First-principles data

CaLaCuGaO5 [Cm, no. 8] was studied in r2SCAN meta-GGA, where its net magnetic moment equals 0.00 μB/formula unit.